Calculated properties

Q: What does GGA-PBEsol give for MgZnSe2 (P3m1) (+1% biaxial strain in the (0001) plane)?
A: The electron band mass is 0.13 m_0.

Q: What does r²SCAN give for BaPa2TiN5 (Immm, #71)?
A: The B_0 is 189 GPa.

Q: What does r²SCAN give for α-Tl?
A: The electronic density of states near the Fermi level (within about 0.2 eV) is 0.412 states/eV per atom and the Fermi velocity averaged over the Fermi surface is 11.34 10⁵ m/s.

Q: What does HSE give for Sn3Se2Br2 (C2/m, #12)?
A: The calculated band gap E_g is 0.98 eV.

Task: estimate the HSE06+D3 result for AgHgGaTe3 (Cm, #8).
Answer: volume per atom 30.7 Å3/atom

Task: estimate the Boltzmann equation in PET-MAD, on a structure that the potential relaxed and DFT didn't result for CuInGe2P4 (I-4, #82) (temperature: 300).
Answer: average lattice thermal conductivity at 300 K from the Boltzmann transport equation with a machine-learned potential 21.25 W/mK, highest principal lattice thermal conductivity at 300 K from the Peierls–Boltzmann equation with a machine-learned force field 22.01 W/mK, MLIP-BTE phonon thermal conductivity at 300 K, minimised over all directions 19.74 W/mK, lattice thermal conductivity anisotropy ratio κ_max/κ_min at 300 K (BTE, machine-learned potential) 1.12, average lattice thermal conductivity without isotope scattering at 300 K from the Boltzmann transport equation with a machine-learned interatomic potential 21.80 W/mK and average phonon linewidth as a percentage of frequency at 300 K from a BTE calculation with a machine learning potential (MLP) 0.7 %

Task: estimate the r2SCAN+U result for RbCrCl3 (P4/mbm, #127).
Answer: net spin moment 0.80 μ_B/atom

Task: estimate the r²SCAN result for CsLuO2 (P6_3mc, #186).
Answer: mass per unit volume 7.95 g/cm^3 and E_coh per atom 5.50 eV/atom
Experiment gives CsLuO2 (phase not stated) a density of 7.8 g/cm³.

Q: What does r2SCAN+rVV10 give for ordered BiI0.5Cl0.5 (C2/m, #12)?
A: The volume per atom is 35.4 Å3/atom.

Task: estimate the GGA-PBEsol result for Os2Al3 (I4/mmm, #139).
Answer: ρ(300 K) 14.2 micro-ohm cm

Q: What does r2SCAN+rVV10 give for HfSiSe (P4/nmm, #129)?
A: The mass per unit volume is 8.74 g/cm^3, the energy relative to competing phases is -62 meV atom⁻¹, the E_coh per atom is 5.86 eV/atom and the total density of states (TDOS) at E_F is 0.09 per eV per atom.
As measured, it has a density of 8.65 g/cm³ (tetragonal, X-ray density).

Task: estimate the r²SCAN result for Th4Ge3 (I-43d, #220).
Answer: calculated band gap E_g 0.00 eV